Calculated properties

tetragonal Zn4Au2Sr (#136); r²SCAN; DOS(EF) (with SOC) 0.34 per eV per atom
trigonal SnGd2I2 (#164); r²SCAN+rVV10; rms atomic displacement of gadolinium per Cartesian direction at 0 K 0.037 angstrom; rms atomic displacement of tin per Cartesian direction at 0 K 0.037 angstrom; rms atomic displacement of iodine per Cartesian direction at 0 K 0.044 angstrom
Ti2Co3NiSi2Ge2 (C2); LDA; N(E) within ~0.4 eV of EF 0.773 states/eV per atom
ZnInAlSe3Te (P1); PBEsol (remark: without LO-TO splitting); ω_max(Γ) 349 cm-1
zinc-blende ZnSe (F-43m), Al on Zn's site next to Cl on Se's site; HSE06 (remark: shallow levels aren't counted); highest stable charge state 2 e
monoclinic IrCu2Ba2O6 (#12); r²SCAN+U; absolute value of eQV_zz/h at the copper nucleus 70.0 MHz; maximum copper nuclear quadrupole resonance (NQR) frequency 35.0 MHz
tetragonal Ca2Ba2As2O (#139); LDA (remark: doubtful: it includes the strain energy of another functional's geometry); E_f -1.9 eV atom⁻¹
monoclinic Mo3S3Se2Te (#8); r²SCAN+D3(BJ); lowest Γ-point phonon frequency excluding acoustic modes (imaginary reported as negative) 96.83 cm-1